Calculated properties

Crystal & Symmetry & System & Method & Remark & Result \\
\hline
ordered KBa$_{0.5}$Ca$_{0.5}$Cl$_3$ & P2$_1$/c & - & r²SCAN+rVV10 & - & energy above hull (E$_{hull}$) 53 meV per atom; cohesion energy 4.05 eV atom⁻¹; mass density 2.51 g cm⁻³ \\
Y$_3$Se$_2$SF$_3$ & R32 & - & WC & - & formation energy -2.95 eV atom⁻¹ \\
HfAs$_2$ (hafnium diarsenide) & Pnma & (2 1 0) slab & r2SCAN & - & r2SCAN-calculated energy of nondissociative adsorption of NH$_3$ -1.41 eV \\
ZrNiGe2 & P4/nmm & - & r2SCAN & - & lattice parameter along the a axis 3.802 Å; c 8.945 Å \\
ZnRh$_2$Sc & P4/mmm & - & r2SCAN & - & interband ε$_2$ at 3 eV 16; interband ε$_2$ at 5 eV 12 \\
Mg2TaRh5B2 & P4/mbm & - & r2SCAN & - & unscreened free-electron (Drude) plasma energy 2.94 eV; minimum unscreened plasma energy over polarizations 2.73 eV; first (lowest) plasmon energy 16.99 eV; solar energy absorption of an opaque layer 48 %; visible light transmittance of a 10 nm film 26 %; spectral width of the hyperbolic regime 0.00 eV \\
YIn2Sn & P4/mmm & - & r2SCAN & - & principal component of the electric field gradient at the yttrium site 1.17 ×10²¹ V/m²; Y-site field-gradient asymmetry parameter 0.00; principal component of the electric field gradient at the indium site 8.99 ×10²¹ V/m²; In-site field-gradient asymmetry parameter 0.47; In quadrupolar coupling constant C$_Q$ (absolute value) 168 MHz; highest zero-field quadrupole resonance frequency of the In nuclei 27.5 MHz \\
FeKCsBr$_4$ & P$\bar{1}$ & - & HSE06 & - & largest absolute integrated magnetization in any Fe atomic sphere 3.52 μB \\
ordered CsAl$_{0.5}$Ga$_{0.5}$S$_2$ & C2 & - & HSE06 & - & calculated E$_g$ (direct) 4.318 eV \\
Sn$_2$Au$_3$Pd$_2$ & C2/m & - & r2SCAN & - & interband ε$_2$ at 3 eV 11; interband ε$_2$ at 5 eV 6.5 \\
SrIBr$_2$ & C2/m & - & r²SCAN+rVV10 & - & effective hole mass parallel to b 0.89 mₑ; effective hole mass 25° away from the [101] direction 44 mₑ \\
Sc$_2$Te$_3$ (scandium(III) telluride) & R$\bar{3}$m & - & r²SCAN+rVV10 & - & mean Sc Bader volume 12.0 Å³; mean Te Bader volume 42.0 Å³ \\
tetragonal Pb$_2$CsBr$_5$ & I4/mcm & - & rVV10 & - & mean atomic volume 34.1 Å3/atom \\
SrSc$_2$O$_4$ (strontium scandate) & Fd$\bar{3}$m & - & r2SCAN & - & mean atomic volume 14.2 Å3/atom \\
Nb$_2$TaTi & P4/mmm & - & r2SCAN & - & total magnetic moment per atom 0.00 Bohr magnetons per atom \\
Zn$_2$Ni$_4$La & I4/mmm & - & LDA & - & calculated VBM–CBM gap 0.00 eV \\
Ba$_2$OSe & Pmn2$_1$ & Ba vacancy (VBa), site 2a at 0 0.07 0 & r²SCAN+rVV10 with HSE06 band edges & - & no-phonon line energy for electron trapping by the defect in charge state -1 1.92 eV; relaxation energy for electron capture in charge state -1 0.77 eV; mean energy of the phonons coupled to electron capture by a center of charge -1 18 meV; HR factor S, lower limit (e⁻ capture, charge state -1) 42.1; configuration-coordinate crossing-point barrier for electron capture by the -1 charge state 0.42 eV; photoluminescence peak energy for radiative recombination of a conduction-band electron with the defect in charge state -1 1.15 eV \\
silicon calcium aluminum oxynitride glass (Ca/(Si+Ca+Al) = 0.37, Al/(Si+Ca+Al) = 0.05, N/(N+O) = 0.44) & - & - & r²SCAN+rVV10 & a learned potential made the glass; this method failed its lab check; its conductivities tend to be low & AF thermal conductivity at 600 K 1.08 W/(m K) \\
CsPrTiS4 & P21/m & - & r²SCAN+rVV10 & - & conduction-band effective mass 2.10 mₑ \\
MgCdZn2S4 & R3m & -3.6% uniaxial strain along [11-20] & PBEsol & - & mean atomic volume 21.1 Å3/atom \\
Ga$_6$Ti$_{10}$C & P$\bar{3}$1m & - & r2SCAN & - & formation energy -0.59 eV atom⁻¹ \\
Sn$_3$Mg$_2$O$_8$ & P6$_3$mc & - & r2SCAN & - & conduction-band effective mass 0.31 mₑ \\
ordered Sr$_{0.5}$Ca$_{0.5}$SnS$_2$ & P2/m & - & r²SCAN+rVV10 & - & Pugh ratio (K/G) 1.78; longitudinal elastic wave velocity (v$_l$) 5.05 km s⁻¹; speed of sound (transverse waves) 2.86 km s⁻¹; mean acoustic wave velocity 3.18 km s⁻¹; Debye temperature (Θ$_D$) 323 K; lower limit of lattice thermal conductivity 0.70 W/(m K) \\
InGaP (In content 12.5%)/AlGaAs (Al content 75%) heterostructure on a (001) AlAs substrate & - & - & HSE06 + spin-orbit coupling & - & E$_c$(Al$_{0.75}$Ga$_{0.25}$As) - E$_c$(In$_{0.125}$Ga$_{0.875}$P) 0.147 eV; E$_v$(In$_{0.125}$Ga$_{0.875}$P) - E$_v$(Al$_{0.75}$Ga$_{0.25}$As) 0.119 eV; calculated energy gap of In$_{0.125}$Ga$_{0.875}$P 1.705 eV; calculated energy gap of Al$_{0.75}$Ga$_{0.25}$As 1.971 eV \\